Computed values

clinopyroxene CaZnGe2O6 (C2/c)
functional: an independent-particle absorption spectrum (r²SCAN, shifted to HSE06's gap)
computed height of the onset of absorption above the band gap: 0.49 eV
birefringence at 589 nm: 0.045
refractive index at 589 nm: 1.82

InSbO4 (Cmmm, No. 65)
functional: an independent-particle absorption spectrum (r²SCAN+rVV10, shifted to HSE06's gap)
computed height of the onset of absorption above the band gap: 0.77 eV
birefringence at 589 nm: 0.101
refractive index at 589 nm: 2.00

KAlMo2O8 (P-3m1, No. 164)
functional: an independent-particle absorption spectrum (r²SCAN, shifted to HSE06's gap)
computed height of the onset of absorption above the band gap: 0.11 eV
birefringence at 589 nm: 0.037
refractive index at 589 nm: 1.85

Mo2O5 (C2/c, No. 15), gap: HSE06, wavelength: 193, thickness: 500
functional: an independent-particle absorption spectrum (r²SCAN+U, shifted to HSE06's gap)
computed height of the onset of absorption above the band gap: 0.13 eV
refractive index at 193 nm: 1.71
birefringence at 193 nm: 0.353